Calculated properties

r²SCAN+rVV10 run on GaInO6Te in P42nm finished: total spin moment = 0.00 μB per formula unit
HSE06 run on FeInZr2 in P4/mmm (remark: doubtful: it relaxed to a cell whose proportions differ from the given one's by over 8%) finished: total spin moment = 1.02 μB per formula unit
r2SCAN run on perovskite GaLuO3 in Pnma finished: total spin moment = 0.00 μB per formula unit
r2SCAN run on BiCoHf2 in P4/nmm (remark: the magnetic order is undecided) finished: total spin moment = 0.98 μB per formula unit
LDA run on F6MnY in Fm-3m (remark: another spin order may be lower) finished: total spin moment = 4.0 μB per formula unit
r2SCAN run on MgPd3 in P63/mmc finished: total spin moment = 0.00 μB per formula unit
r²SCANh run on AlMgNO in I41md finished: total spin moment = 0.00 μB per formula unit
r2SCAN run on tetragonal Na3SbS4 in P-421c finished: total spin moment = 0.00 μB per formula unit
r2SCAN run on CaMn2O5 in Pmmn finished: total spin moment = 0.00 μB per formula unit
r²SCAN+U run on Na4O5W in P-1 finished: total spin moment = 0.00 μB per formula unit
r2SCAN run on BeMgO2 in Pna21 finished: total spin moment = 0.00 μB per formula unit
r²SCAN+rVV10 run on B3CCs2N2Sr in C2 (remark: the magnetic order is undecided) finished: total spin moment = 0.66 μB per formula unit